First-principles data

As4 B3 Ga1 (space group Pmm2, no. 25) by SevenNet-0 (machine-learned potential) -> conventional cell volume (Z = 1) 126.8 Å³
Al9 Ba1 Fe1 Ni1 (space group P$\bar{6}$m2, no. 187) by PET-OMat-S (machine-learned potential) -> conventional cell volume (Z = 1) 218.6 Å³
Ag2 Co1 Cu4 Ni1 (space group Pm, no. 6) by PBEsol -> unit cell volume 100.7 Å³, number of formula units Z 1
Bi1 La6 Se5 (space group C2/m, no. 12) by r²SCAN -> cell volume 716.6 Å³, number of formula units Z 2, volume per atom 29.86 Å³
ordered Mg$_{0.2}$Cd$_{0.8}$O (space group R$\bar{3}$m, no. 166) by MACE-MPA-0 (machine-learned potential) -> unit cell volume (hexagonal axes) 383.9 Å³, number of atoms in the cell 30, volume per atom 12.80 Å³
zinc-blende CdSe (space group F-43m) by Stillinger-Weber (force field) -> conventional cell volume (Z = 4) 221.4 Å³
PaSe2Cl (space group P21/m) by optB86b-vdW -> unit cell volume 208.6 Å³, number of formula units Z 2
Fe1 In1 La3 (space group Pm$\bar{3}$m, no. 221) by PBEsol -> unit cell volume 139.0 Å³, number of atoms in the cell 5
Pt2Al3 (space group P-3m1) by r²SCAN -> conventional cell volume 79.55 Å³, number of atoms in the cell 5
Pd5AuAg2 (space group P2/m) by optB86b-vdW -> unit-cell volume (Z = 1) 125.5 Å³
CsInS2 (space group C2/c) by r²SCAN+rVV10 -> unit cell volume (Z = 16) 2015 Å³, volume per atom 31.49 Å³
Na13Cd2 (space group P-1) by r²SCAN+rVV10 -> unit cell volume (Z = 1) 495.3 Å³
Zr4AlIn (space group Amm2) by PBEsol -> unit-cell volume (12 atoms) 249.7 Å³, volume per atom 20.81 Å³
Fe6 Ni1 Pt1 (space group P4/mmm, no. 123) by SevenNet-0 (machine-learned potential) (remark: doubtful: it relaxed to a cell whose proportions differ from the given one's by over 8%) -> volume of the unit cell 98.28 Å³, number of formula units Z 1, volume per atom 12.29 Å³
Bi3 K3 Na2 Sn1 (space group Ibca, no. 73) by r²SCAN+rVV10 -> volume of the unit cell 2579 Å³, number of atoms in the cell 72
Ca1 O7 Si2 Zr1 (space group C2, no. 5) by HSE06 -> unit-cell volume 273.2 Å³, number of atoms in the cell 22, volume per atom 12.42 Å³
F12 Hf1 Sr2 Zr1 (space group C222, no. 21) by r²SCAN -> unit cell volume 436.6 Å³, number of formula units Z 2
C1 Mo2 Nb3 (space group C2/m, no. 12) by r²SCAN -> conventional cell volume 2365 Å³, number of atoms in the cell 156
hafnium disulfide (space group P4$_2$/mnm, no. 136) by r²SCAN+rVV10 -> unit-cell volume 134.5 Å³, number of formula units Z 2, volume per atom 22.41 Å³
Pb2SbCl (space group R-3m) by HSE06 -> volume of the unit cell (hexagonal axes) 386.5 Å³, number of atoms in the cell 12
Eu1 Ir2 Si2 (space group I4/mmm, no. 139) by r²SCAN+D4 -> volume of the conventional unit cell 169.0 Å³, number of atoms in the cell 10
S6 Ta1 Te2 W3 (space group P$\bar{6}$m2, no. 187) by PBE+D3(BJ) -> volume of the conventional unit cell 231.0 Å³, number of formula units Z 1
Au6 In4 K1 (space group P$\bar{6}$, no. 174) by r²SCAN+rVV10 -> unit cell volume 238.3 Å³, number of atoms in the cell 11
Co2 Pd1 Pt1 (space group P4/nmm, no. 129) by r²SCAN -> unit-cell volume (8 atoms) 105.4 Å³
NaLiMg2F6 (space group R3) by PBEsol -> volume of the conventional unit cell (hexagonal axes) 327.0 Å³, number of atoms in the cell 30
B1 Si3 Y5 (space group P6$_3$/mcm, no. 193) by PET-MAD-S 1.6 (machine-learned potential) -> volume of the conventional unit cell (Z = 2) 407.3 Å³, volume per atom 22.63 Å³
vanadium(V) oxide (space group Fdd2, no. 43) by r²SCAN -> unit cell volume (56 atoms) 1023 Å³
Br2 Cu3 O4 Sr2 (space group I4/mmm, no. 139) by r²SCAN+U -> unit cell volume (Z = 2) 403.5 Å³
Ge4 Se1 Te3 (space group Pm, no. 6) by PET-MAD-S 1.6 (machine-learned potential) -> unit cell volume 215.8 Å³, number of formula units Z 1
Mo3 N1 (space group P6$_3$22, no. 182) by rev-vdW-DF2 -> cell volume V 104.8 Å³, number of formula units Z 2
Al1 N3 Sc2 (space group C2/m, no. 12) by r²SCAN+rVV10 -> unit cell volume (Z = 4) 248.7 Å³
Sr2Mg2HfScAu4 (space group C222) by r²SCAN -> cell volume (Z = 2) 485.8 Å³, volume per atom 24.29 Å³